## monoclinic Li3Rh2NpS6 (space group C2/m)
DFT-r2SCAN results
atomisation energy per atom: 4.39 eV per atom
ρ: 5.33 g cm⁻³
formation energy per atom including spin-orbit coupling: -1.241 eV per atom